* Be15NiSe16 (C2/m): r²SCANh magnetic moment 0.00 μB/formula unit
* CoAu2CrO4 (P-3m1): r²SCAN+U total spin moment 0.00 μB/formula unit
* KDy2CuO4 (P2/m): r²SCAN+U (remark: 4f moments left out) total magnetic moment 0.00 μB per formula unit
* Mg3Cu2Be (Fd-3m): r2SCAN magnetic moment per formula unit 0.00 μB
* CsCeGeTe3 (Cmcm): r²SCAN+rVV10 net moment 0.00 μB per formula unit
* MnCo3 (P-6m2): HSE06 magnetic moment per formula unit 8.60 μB
* Sc4TaTiCo6 (I4/mmm): PBEsol (remark: another spin order may be lower) magnetic moment 2.53 μB/formula unit
* Sc4CoIr (C2/c): r2SCAN net magnetic moment per formula unit 0.00 μB
* Ti4GeSi7 (P-1): r2SCAN magnetic moment 0.00 μB per formula unit
* CoNi6AgAl8 (Cmmm): r2SCAN (remark: another spin order may be lower) net moment 0.91 μB per formula unit
* KCoO2 (P4/nmm): HSE06 net magnetic moment 0.00 μB per formula unit
* Hf3Zr2MnSb3 (P6_3/mcm): r²SCAN+rVV10 net moment 1.56 μB per formula unit